ordered InSe₀.₇₅S₀.₂₅, sheet by vdW-DF-C09 (remark: doubtful: the cell and its end members may not have kept one structure) -> mixing enthalpy ΔH_mix with respect to InSe and InS in the same 2D structure 2.733 meV per atom